Task: estimate the r²SCAN result for CoO2 (Pnnm).
Answer: net magnetic moment 0.3 μB/atom

Q: What does r²SCAN give for ThTiGe3 (P63/mmc)?
A: The net magnetic moment is 0.0 μB/atom.

Q: What does r²SCAN+U give for Ni2(SeO3)F2 (Pnma)?
A: The net magnetic moment is 0.0 μB/atom.

Task: estimate the r²SCAN result for HfCd8Zn7Si16P32 (I-4).
Answer: net magnetic moment 0.0 μB/atom

Task: estimate the r²SCAN+U result for CuU3O10 (P-1).
Answer: net magnetic moment 0.0 μB/atom

Task: estimate the PBEsol result for Fe2Ni2OsIr7 (Cmm2).
Answer: net magnetic moment 0.4 μB/atom

Task: estimate the r²SCAN-L result for TiNb2Mn3 (P4/mmm) (under uniaxial strain of +0.5% in the [100] direction).
Answer: net magnetic moment 0.1 μB/atom

Q: What does r²SCAN give for Fe6OF11 (Amm2)?
A: The net magnetic moment is 0.0 μB/atom.

Q: What does HSE06 give for PdFeOTe (P4/nmm)?
A: The net magnetic moment is 1.1 μB/atom.

Q: What does r²SCAN give for the (100) surface of NpOs2Si2 (I4/mmm) (6.2 Å film) (remark: doubtful: the cell isn't fully relaxed)?
A: The net magnetic moment is 0.8 μB/atom.

Task: estimate the r²SCAN result for Y3Sc (P-6m2).
Answer: net magnetic moment 0.7 μB/atom

Task: estimate the r²SCAN result for ScGeO3 (P-31m).
Answer: net magnetic moment 0.0 μB/atom

Task: estimate the PBEsol+U result for USb2 (P4/nmm).
Answer: net magnetic moment 0.0 μB/atom

Q: What does r²SCAN give for CrZnAl2 (I-4m2) (lattice parameters set to WZnAl2 values)?
A: The net magnetic moment is 0.6 μB/atom.

Task: estimate the r²SCAN+U result for Ni2Ti3V(PO4)6 (P1).
Answer: net magnetic moment 0.1 μB/atom

Task: estimate the r²SCAN result for La4FeOS6 (Cm).
Answer: net magnetic moment 0.0 μB/atom